We ran r2SCAN on Ir2HfAl in P4/mmm and found that its iridium 5d density of states at the Fermi energy per eV per iridium atom is 0.18, its hafnium 5d density of states at the Fermi energy per eV per hafnium atom is 0.17 and its aluminum 3p density of states at the Fermi energy per eV per aluminum atom is 0.097. We ran HSE06+D3(BJ) on Sb2S3 in P21/c (+1.6% (010) biaxial strain, out-of-plane dimension fixed) and found that its computed band gap is 2.40 eV. As measured, unstrained Sb2S3 (stibnite, Pnma) has a band gap of 1.72 eV. We ran r2SCAN on La5In4Ge in P4/mmm and found that its computed band gap is 0.00 eV. When Na6NiO4 in Cc is calculated with r2SCAN+U, the width of the fully spin-polarized energy window below the VBM is 0.37 eV and the absolute difference between majority- and minority-spin CBM energies is 0.09 eV. When VNb2S3Se3 in P3m1 (fixed TaNb2S3Se3 cell) is calculated with LDA, the density of electronic states g(E) within roughly 0.2 eV on either side of the Fermi level is 0.666 states/eV per atom, the near-EF spin polarization is 5.59 % and the largest local spin magnetic moment μ_spin is 0.818 μB. We ran r2SCAN with spin–orbit coupling on electron carriers in Hf(SeO3)2 in P21/c and found that its maximum PF/τ at 600 K is 23 ×10¹⁰ W/(m K² s) and its maximum PF/τ at 900 K is 32 ×10¹⁰ W/(m K² s). When Y3RuAg in C2/m is calculated with r2SCAN, the real part of the dielectric function at 633 nm is 0.59 and the ε″(633 nm) is 17. We ran r2SCAN+rVV10 on the (110) surface of LaSb2 in Cmce (ending in LaSb (out of LaSb2) over Sb (out of LaSb2) and LaSb2) and found that its surface energy σ is 0.92 J/m2. When La2GeO4Se in Pbcm is calculated with r2SCAN shifted to the HSE06 gap, the E_onset (direct absorption, α = 1/μm) is 3.51 eV, the computed offset of the absorption onset above the band gap is 0.13 eV, the E_onset (direct absorption, α = 10/μm) is 3.71 eV, the coefficient of direct absorption for 589 nm light is 0.00 per μm and the ideal solar conversion efficiency of a 0.5 micron thick PV cell without phonon-assisted absorption is 1.4 %. When Nb2Mo3 in C2/m is calculated with HSE06, the softest optical mode frequency at q = 0 (negative if unstable) is 150.5 1/cm. We ran r2SCAN on Ho2NiAs2 in P63/mmc and found that its ρλ along the worst axis is 65.6 ×10⁻¹⁶ Ω m². We ran r2SCAN with spin–orbit coupling on holes in Sc2(SeO3)2(SeO4) in P21/c (remark: The holes are so heavy that they may hop rather than move in bands, which the calculation assumes) and found that its S (900 K, doping 1e+18 cm⁻³) is 778 μV/K, its S (900 K, doping 1e+19 cm⁻³) is 579 μV/K, its S (900 K, doping 1e+20 cm⁻³) is 381 μV/K and its S (900 K, doping 1e+21 cm⁻³) is 181 μV/K. We ran r2SCAN+rVV10 on K2SmP2S7 in C2 and found that its cv at 298 K is 0.507 kJ/(kg K). We ran r2SCAN on petedunnite (CaZnSi2O6) and found that its F_vib(50 K) is 85 meV per atom, its F_vib(100 K) is 84 meV per atom, its F_vib(200 K) is 77 meV per atom, its F_vib(298 K) is 64 meV per atom, its F_vib(600 K) is -10 meV per atom and its F_vib(1000 K) is -160 meV per atom. When LaHfSbO6 in P312 is calculated with HSE06+BSE (remark: doubtful), the binding energy of the lowest Q = 0 exciton is 0.624 eV and the refractive index at 589 nm including excitonic effects is 1.968. We ran HSE06 on SrCa2Se3 in P-3m1 and found that its high-frequency dielectric constant ε∞ is 4.90, its refraction index is 2.21, its refractive index anisotropy (Δn) is 0.002, its below-bandgap Fresnel reflectance is 0.143 and its αe is 22.1 Å³ per formula unit.